Computed values

compound & symmetry & case & functional & remark & result & observed \\
\hline
Bi1 Pd1 & Cmc2_1, No. 36 & - & DFT (r2SCAN) & - & convex hull distance ΔE_hull 42 meV per atom; cohesive energy 3.45 eV atom⁻¹; electronic DOS g(EF) 0.41 per eV per atom; bare electronic specific heat coefficient γ 1.92 mJ/(mol K²); density ρ 12.21 g/cm3; formation energy per atom including spin-orbit coupling -0.190 eV atom⁻¹ & Bi1 Pd1 (monoclinic, P21): Sommerfeld coefficient = 4.54 mJ/(mol K²) (single crystal, specific heat); Bi1 Pd1 (sobolevskite, P63/mmc): density = 11.88 g/cm³ (X-ray density) \\
MnAs3 & Pnma & - & DFT (r2SCAN) & - & convex hull distance ΔE_hull 66 meV per atom; cohesive energy 3.12 eV atom⁻¹; electronic DOS g(EF) 0.39 per eV per atom; bare electronic specific heat coefficient γ 3.72 mJ/(mol K²); density ρ 5.64 g/cm3 & - \\
Sc4Pt5 & P63/mcm & - & DFT (r2SCAN) & - & convex hull distance ΔE_hull 91 meV per atom; cohesive energy 6.14 eV atom⁻¹; electronic DOS g(EF) 0.45 per eV per atom; bare electronic specific heat coefficient γ 9.63 mJ/(mol K²); density ρ 12.18 g/cm3; formation energy per atom including spin-orbit coupling -1.154 eV atom⁻¹ & - \\
Fe2 Rh1 & P4/mmm, No. 123 & - & DFT (r2SCAN) & - & convex hull distance ΔE_hull 3 meV per atom; cohesive energy 5.12 eV atom⁻¹; electronic DOS g(EF) 0.31 per eV per atom; bare electronic specific heat coefficient γ 2.22 mJ/(mol K²); density ρ 9.25 g/cm3 & - \\
As1 Cr1 Ru1 & P-62m, No. 189 & - & DFT (r2SCAN) & - & convex hull distance ΔE_hull 30 meV per atom; cohesive energy 4.49 eV atom⁻¹; electronic DOS g(EF) 0.50 per eV per atom; bare electronic specific heat coefficient γ 3.57 mJ/(mol K²); density ρ 8.57 g/cm3 & - \\
Al1 Co3 Sc2 & R-3m, No. 166 & - & PBEsol+DMFT & - & γel 17.856 mJ/(mol K²) & - \\
Ti2NbP & Cmcm & - & PBEsol+DMFT & - & γel 7.380 mJ/(mol K²) & - \\
Pt1 Ru1 Ti1 & Cm, No. 8 & - & DFT (r2SCAN) & - & convex hull distance ΔE_hull 66 meV per atom; cohesive energy 6.28 eV atom⁻¹; electronic DOS g(EF) 0.57 per eV per atom; bare electronic specific heat coefficient γ 4.05 mJ/(mol K²); density ρ 12.99 g/cm3; formation energy per atom including spin-orbit coupling -0.725 eV atom⁻¹ & - \\
Ag1 Cu2 Se4 Te1 & I-42m, No. 121 & - & r²SCAN+rVV10 & - & convex hull distance ΔE_hull 92 meV per atom; cohesive energy 3.13 eV atom⁻¹; electronic DOS g(EF) 0.63 per eV per atom; bare electronic specific heat coefficient γ 11.84 mJ/(mol K²); density ρ 5.79 g/cm3; formation energy per atom including spin-orbit coupling -0.036 eV atom⁻¹ & - \\
Fe1 P1 Ta4 & P4/mcc, No. 124 & - & PBEsol+DMFT & - & γel 12.816 mJ/(mol K²) & - \\
Au2 Ba1 F8 & I-4, No. 82 & - & DFT (r2SCAN) & - & heat capacity at constant volume (50 K) 85 J/(mol K); heat capacity at constant volume (100 K) 143 J/(mol K); heat capacity at constant volume (200 K) 204 J/(mol K); heat capacity at constant volume (298 K) 232 J/(mol K); heat capacity at constant volume (600 K) 262 J/(mol K); heat capacity at constant volume (1000 K) 270 J/(mol K) & - \\
P1 Pd5 Zn1 & P4/mmm, No. 123 & - & DFT (r2SCAN) & - & convex hull distance ΔE_hull 0.0 meV per atom; cohesive energy 4.13 eV atom⁻¹; electronic DOS g(EF) 0.30 per eV per atom; bare electronic specific heat coefficient γ 4.90 mJ/(mol K²); density ρ 10.13 g/cm3 & - \\
Te1 Zr1 & P4/nmm, No. 129 & - & PET-OMAD-S (machine-learned potential) & doubtful: it relaxed to a cell whose proportions differ from the given one's by over 8% & min. optical phonon freq. at Γ (imag. as negative) 66.63 cm^-1; mean linear thermal expansivity at room temperature 5.544 ppm/°C; in-plane (⊥ c) coefficient of linear thermal expansion at room temperature 11.69 ppm/°C; CTE ∥ c at room temperature -6.744 ppm/°C; average Grüneisen parameter at room temperature 0.264; Cp at room temperature 47.96 J/(mol K) & - \\
DyFeC2 & Amm2 & - & DFT (r2SCAN) & - & convex hull distance ΔE_hull 20 meV per atom; electronic DOS g(EF) 0.14 per eV per atom; bare electronic specific heat coefficient γ 1.36 mJ/(mol K²); density ρ 8.16 g/cm3; net magnetisation without the 4f contribution 0.00 μB per formula unit & - \\
Se1 Ti1 & P6_3/mmc, No. 194 & +0.5% uniaxial strain along [0001] & PBEsol+DMFT & - & γel 3.474 mJ/(mol K²) & - \\
Sc2CrC2 & C2/m & (001) surface, 5.5 Å film & PBEsol+DMFT & - & γel 8.805 mJ/(mol K²) & - \\
Al9 Co4 Zr11 & Cmmm, No. 65 & - & DFT (r2SCAN) & - & convex hull distance ΔE_hull 30 meV per atom; cohesive energy 5.23 eV atom⁻¹; electronic DOS g(EF) 0.47 per eV per atom; bare electronic specific heat coefficient γ 26.9 mJ/(mol K²); density ρ 5.69 g/cm3 & - \\
Ge1 Hf1 Ru2 & P4/mmm, No. 123 & - & DFT (PBEsol) & doubtful: the result may have an error that comes from the set-up or the analysis & Cp at room temperature 95.56 J/(mol K); entropy at 298.15 K 128.64 J/(mol K) & - \\
Ag1 Cu4 Pt2 Ru1 & R-3m, No. 166 & +0.5% biaxial strain in the (11-20) plane & PBEsol+DMFT & - & γel 30.688 mJ/(mol K²) & - \\
Ag3 In1 Y2 & Fmmm, No. 69 & - & DFT (r2SCAN) & - & convex hull distance ΔE_hull 58 meV per atom; cohesive energy 3.56 eV atom⁻¹; electronic DOS g(EF) 0.61 per eV per atom; bare electronic specific heat coefficient γ 8.58 mJ/(mol K²); density ρ 7.54 g/cm3 & - \\
As2 Gd1 K3 S8 & C2/c, No. 15 & - & r²SCAN+rVV10 & - & heat capacity at constant volume (50 K) 116 J/(mol K); heat capacity at constant volume (100 K) 210 J/(mol K); heat capacity at constant volume (200 K) 291 J/(mol K); heat capacity at constant volume (298 K) 319 J/(mol K); heat capacity at constant volume (600 K) 342 J/(mol K); heat capacity at constant volume (1000 K) 346 J/(mol K) & - \\
MgHfPd2Cu2Al2 & P-4m2 & - & DFT (r2SCAN) & - & convex hull distance ΔE_hull 81 meV per atom; cohesive energy 4.44 eV atom⁻¹; electronic DOS g(EF) 0.38 per eV per atom; bare electronic specific heat coefficient γ 7.20 mJ/(mol K²); density ρ 8.20 g/cm3; formation energy per atom including spin-orbit coupling -0.530 eV atom⁻¹ & - \\
Co1 Cu1 P2 Zr4 & Pm, No. 6 & - & DFT (r2SCAN) & - & convex hull distance ΔE_hull 8 meV per atom; cohesive energy 5.72 eV atom⁻¹; electronic DOS g(EF) 0.53 per eV per atom; bare electronic specific heat coefficient γ 10.00 mJ/(mol K²); density ρ 6.75 g/cm3 & - \\
Na1 Ni1 O8 Tc2 & C2/m, No. 12 & - & r²SCAN+U & - & convex hull distance ΔE_hull 57 meV per atom; electronic DOS g(EF) 0.29 per eV per atom; bare electronic specific heat coefficient γ 8.2 mJ/(mol K²); density ρ 3.94 g/cm3 & - \\
non-crystalline Ti0.6Zr0.28Mg0.12O1.88 & - & - & r²SCAN+rVV10 & a learned potential made the glass & vibrational contribution to the entropy at room temperature 2.07 k_B per atom; vibrational zero-point energy 73.2 meV per atom & - \\
Ca1 O3 Sn1 & R-3, No. 148 & - & DFT (r2SCAN) & - & heat capacity at constant volume (50 K) 11.5 J/(mol K); heat capacity at constant volume (100 K) 37.0 J/(mol K); heat capacity at constant volume (200 K) 77.0 J/(mol K); heat capacity at constant volume (298 K) 97.0 J/(mol K); heat capacity at constant volume (600 K) 116.5 J/(mol K); heat capacity at constant volume (1000 K) 121.5 J/(mol K) & - \\
a-Ti0.53Si0.32Cu0.15 & - & - & DFT (r2SCAN) & a learned potential made the glass & vibrational contribution to the entropy at room temperature 3.20 k_B per atom; vibrational zero-point energy 43.2 meV per atom & - \\
Ca1 Ge1 Se2 & Pmn2_1, No. 31 & - & r²SCAN+rVV10 & - & vib. entropy (50 K) 21.2 J/(mol K); vib. entropy (100 K) 60.8 J/(mol K); vib. entropy (200 K) 118.8 J/(mol K); vib. entropy (298 K) 156.4 J/(mol K); vib. entropy (600 K) 224.8 J/(mol K); vib. entropy (1000 K) 275.2 J/(mol K) & - \\
Ca1 F12 Sb2 & P-1, No. 2 & - & r²SCAN+rVV10 & - & vib. entropy (50 K) 57 J/(mol K); vib. entropy (100 K) 138 J/(mol K); vib. entropy (200 K) 282 J/(mol K); vib. entropy (298 K) 393 J/(mol K); vib. entropy (600 K) 624 J/(mol K); vib. entropy (1000 K) 808 J/(mol K) & - \\
amorphous Sb39Ge5Se56 & - & - & r²SCAN+rVV10 & a learned potential made the glass & vibrational contribution to the entropy at room temperature 5.36 k_B per atom; vibrational zero-point energy 22.4 meV per atom & - \\
In1 Ir2 Si1 & P2/m, No. 10 & - & DFT (r2SCAN) & - & convex hull distance ΔE_hull 101 meV per atom; cohesive energy 5.76 eV atom⁻¹; electronic DOS g(EF) 0.19 per eV per atom; bare electronic specific heat coefficient γ 1.76 mJ/(mol K²); density ρ 14.37 g/cm3; formation energy per atom including spin-orbit coupling -0.402 eV atom⁻¹ & - \\
CaRuGe3 & P63/mmc & - & DFT (r2SCAN) & - & convex hull distance ΔE_hull 62 meV per atom; cohesive energy 4.42 eV atom⁻¹; electronic DOS g(EF) 0.19 per eV per atom; bare electronic specific heat coefficient γ 2.20 mJ/(mol K²); density ρ 6.43 g/cm3 & - \\